First-principles data

| Compound | System | Theory | Remark | Formation energy (charge +1) [eV] |
|---|---|---|---|---|
| Hf12.5Al25O62.5 glass | point defect O_i, mean over sites, Fermi level at the valence band's top, against O2 molecules | DFT-HSE06 | this method failed its lab check; a learned potential made the glass; the carrier often lies away from the defect | 0.04 |